First-principles data

Q: What does r2SCAN+rVV10 with HSE06 band edges give for a ZrN(100) [Fm-3m] contact to CdZnTe₂(001) [P-4m2] [zincblende (100)] (remark: this method failed a lab check: a barrier's change between two metals on one substrate)?
A: The n-type SBH is -0.03 eV and the p-type SBH is 1.56 eV.

Q: What does DFT-r2SCAN give for tetragonal Ca₂AgAl₇ (space group P4mm)?
A: The incompressibility is 66 GPa.

Task: estimate the revM06 result for tetragonal Ca₄BiTeSBr (space group I-4m2) (remark: doubtful: it includes the strain energy of another functional's geometry).
Answer: mixing energy relative to Ca₄BiTe₂Br and Ca₄BiS₂Br in the I4/mmm structure 3.035 meV/atom

Task: estimate the HSE06+SOC result for tetragonal Y₂CdGe₂ (space group P4/mbm).
Answer: undoped Seebeck coefficient at 300 K -1 μV K⁻¹, undoped Seebeck coefficient at 600 K 1 μV K⁻¹ and undoped Seebeck coefficient at 900 K 4 μV K⁻¹